First-principles data

When Mo1 N6 Zr5 [P-3m1] is calculated with PET-OMAD-S (machine-learned potential), the unit cell volume is 137.1 Å³ and the number of formula units Z is 1.
When C3 N1 V2 Zr2 [C2/m] is calculated with PET-OMAD-S (machine-learned potential), the cell volume V is 166.9 Å³, the number of atoms in the cell is 16 and the volume per atom is 10.43 Å³.
When Hf1 Se6 Sn2 [C2/m] is calculated with rVV10, the volume of the unit cell is 482.8 Å³ and the number of atoms in the cell is 18.
We ran PET-MAD-S 1.6 (machine-learned potential) on FrScTe2 [P63/mmc] and found that its volume of the unit cell (Z = 2) is 294.3 Å³.
When Mo2 Si6 W1 [C222] is calculated with r²SCAN, the unit-cell volume (18 atoms) is 240.7 Å³.
We ran HSE06 on Al9 C10 Mg5 Y1 [P1] and found that its cell volume (25 atoms) is 296.0 Å³.
We ran r²SCAN on MgInCoCl6 [P312] and found that its unit cell volume (Z = 1) is 224.8 Å³ and its volume per atom is 24.98 Å³.
We ran vdW-DF2 on LaCuOSe (lanthanum copper oxyselenide) [P4/nmm] and found that its unit cell volume is 161.2 Å³ and its number of formula units Z is 2.
We ran MACE-MPA-0 (machine-learned potential) on Bi1 Ca2 N1 Zn1 [P2$_{1}$/m] (remark: doubtful: it relaxed to a cell whose proportions differ from the given one's by over 8%) and found that its unit cell volume is 228.0 Å³ and its number of formula units Z is 2.
We ran PBEsol on Al3 Ga3 In2 Sb8 [P3m1] and found that its cell volume V is 485.6 Å³ and its number of formula units Z is 1.
When As3 Cd3 Hg1 P1 Sb4 [R3m] is calculated with HISS, the unit-cell volume (hexagonal axes) is 895.7 Å³, the number of formula units Z is 3 and the volume per atom is 24.88 Å³.
When Ca3InO [Pm-3m] is calculated with PET-OMAD-S (machine-learned potential), the volume of the conventional unit cell (5 atoms) is 111.8 Å³.
When Ag9 La3 Pd2 [Immm] is calculated with r²SCAN, the conventional cell volume is 601.7 Å³, the number of atoms in the cell is 28 and the volume per atom is 21.49 Å³.
We ran PBE on rock-salt magnesium sulphide [Fm-3m] and found that its unit cell volume is 143.0 Å³ and its number of formula units Z is 4.
When N1 S3 Sc4 [Cmmm] is calculated with r²SCAN, the unit cell volume (Z = 2) is 258.1 Å³.
When Ge5 Si3 Sn2 [Cm] is calculated with PBEsol, the cell volume V is 480.1 Å³, the number of atoms in the cell is 20 and the volume per atom is 24.01 Å³.
When Co3 Ni1 V2 [Cmmm] is calculated with MS-PBEl, the unit cell volume (12 atoms) is 131.3 Å³ and the volume per atom is 10.94 Å³.
When As1 Te2 Zr2 [R-3m] is calculated with r²SCAN, the cell volume (hexagonal axes, Z = 3) is 406.6 Å³ and the volume per atom is 27.11 Å³.
We ran PBEsol on ilmenite-type CuVO3 [R-3] and found that its unit-cell volume (hexagonal axes) is 291.6 Å³ and its number of formula units Z is 6.
We ran r²SCAN on Ir1 Mo1 Rh1 Ta1 [Pmmm] and found that its unit cell volume (Z = 1) is 60.58 Å³.
When Mg$_{2}$SiO$_{4}$ (dimagnesium silicate) [Fddd] is calculated with r²SCAN, the volume of the unit cell is 583.0 Å³, the number of formula units Z is 8 and the volume per atom is 10.41 Å³.
We ran r²SCAN on Cl1 Cs2 F1 [R-3m] and found that its unit cell volume (hexagonal axes, Z = 3) is 408.7 Å³ and its volume per atom is 34.06 Å³.
When As4 Br1 Pr1 Sr2 Y2 [R-3m] is calculated with r2SCAN+rVV10, the unit-cell volume (hexagonal axes) is 839.1 Å³ and the number of atoms in the cell is 30.
When Ca1 O6 Sc2 Zr1 [R3] is calculated with r²SCAN, the conventional cell volume (hexagonal axes) is 375.2 Å³ and the number of formula units Z is 3.